Computed values

Ti2NbAl (Fm-3m, No. 225) by DFT-r2SCAN → cell volume V (Z = 4) 267.5 Å³, volume per atom 16.72 Å³
Eu2Rh4AsP3 (Amm2, No. 38) by PET-OMat-S (machine-learned potential) → cell volume V 339.9 Å³, number of atoms in the cell 20
NiGe (P2_13, No. 198) by DFT-PBEsol → unit cell volume 101.2 Å³, number of formula units Z 4
Sc2Al3GaN6 (Cm, No. 8) by PET-OMAD-S (machine-learned potential) → unit cell volume (Z = 2) 228.2 Å³, volume per atom 9.510 Å³